DFT results

| compound | symmetry | theory | mean atoms-in-molecules (AIM) basin volume for C [Å³] | mean atoms-in-molecules (AIM) basin volume for H [Å³] | mean atoms-in-molecules (AIM) basin volume for S [Å³] |
|---|---|---|---|---|---|
| C12H20S6 | #88 | r2SCAN+rVV10 | 8.6 | 7.0 | 23.9 |